{"compound": "CaNiPd", "space_group": "Imma", "method": "DFT (r2SCAN)", "energy above the convex hull [meV atom⁻¹]": 21, "cohesive energy (E_coh) [eV atom⁻¹]": 4.04, "density of states at the Fermi level [per eV per atom]": 0.65, "unenhanced Sommerfeld coefficient γ [mJ/(mol K²)]": 4.62, "mass density [g cm⁻³]": 6.73}